Simulation summary

Q: What does PBEsol give for Ag₄Au₂Cu (space group #71)?
A: The cell volume (14 atoms) is 224.7 Å³.